First-principles data

Stillinger-Weber (force field) gives tetragonal Cd$_{3}$Hg$_{2}$Se$_{5}$ (I$\bar{4}$m2) (+2% strain along the [100] axis, no transverse cell relaxation) a lowest ω$_{opt}$(Γ) (< 0 if imaginary) of 43.39 cm^-1.

DFT-PBEsol predicts that RbScS2O8 (P-3m1) has a lowest ω$_{opt}$(Γ) (< 0 if imaginary) of -74.91 cm^-1, an average high-frequency dielectric constant of 2.639, an orientationally averaged refractive index in the long-wavelength limit of 1.625 and a birefringence n$_{∥}$ − n$_{⊥}$ relative to the optic axis of -0.056. In experiments on RbScS2O8 (phase not stated), the refractive index is 1.549 (single crystal, at 589 nm, least principal value).

DFT-r2SCAN predicts that IrRhPt10 (I4/mmm) (at 3 GPa) has a lowest ω$_{opt}$(Γ) (< 0 if imaginary) of 50.06 cm^-1.

MACE-MPA-0 (machine-learned potential) predicts that triclinic Mg$_{2}$Si$_{3}$GeO$_{10}$ (P$\bar{1}$) has a lowest ω$_{opt}$(Γ) (< 0 if imaginary) of 155.9 cm^-1.

PET-MAD-S 1.6 (machine-learned potential) predicts that tetragonal MgAuZn$_{2}$ (I4/mmm) (in the unit cell of MgPdZn$_{2}$) has a lowest ω$_{opt}$(Γ) (< 0 if imaginary) of 109.9 cm^-1.

DFT-r2SCAN gives trigonal ZnNbF$_{6}$ (P312) (biaxial ε$_{∥}$ = +0.8%, (0001) plane) a lowest ω$_{opt}$(Γ) (< 0 if imaginary) of 95.33 cm^-1.

DFT-r2SCAN gives tetragonal Ti$_{5}$Ru$_{3}$ (P4/mmm) a lowest ω$_{opt}$(Γ) (< 0 if imaginary) of 86.46 cm^-1.

DFT-PBEsol gives VHfCN (P4/nmm) a lowest ω$_{opt}$(Γ) (< 0 if imaginary) of 108.3 cm^-1.

DFT-PBEsol predicts that LiAgPb2Br6 (R3) has a lowest ω$_{opt}$(Γ) (< 0 if imaginary) of 36.40 cm^-1, an average high-frequency dielectric constant of 5.064, an orientationally averaged refractive index in the long-wavelength limit of 2.250 and a birefringence n$_{∥}$ − n$_{⊥}$ relative to the optic axis of -0.041.

DFT-PBEsol predicts that rhombohedral TaV$_{5}$C$_{3}$ (R3) has a lowest ω$_{opt}$(Γ) (< 0 if imaginary) of 176.7 cm^-1, a 300 K lattice-scattering resistivity in the basal plane of 32.03 micro-ohm cm, a phonon-limited resistivity along the c axis at 300 K of 27.82 micro-ohm cm, a λ$_{e}$-ph of 0.153 and an electron mean free path (EMFP) at 300 K of 9.640 nm.

DFT-PBEsol predicts that hexagonal Si$_{3}$Sb$_{4}$ (P6$_{3}$/m) has a lowest ω$_{opt}$(Γ) (< 0 if imaginary) of -95.64 cm^-1.

HSEsol gives orthorhombic V$_{3}$Cu (Cmmm) (P = 10 GPa) a lowest ω$_{opt}$(Γ) (< 0 if imaginary) of 93.17 cm^-1.